At the Meep, on r²SCAN+rVV10 with the gap of HSE06 level, Bi3SbTe6 (space group P21/m) shows a 193 nm extinction ratio as a wire-grid polarizer of 8.2 dB and a wire grid polarizer transmission (193 nm) of 21 %.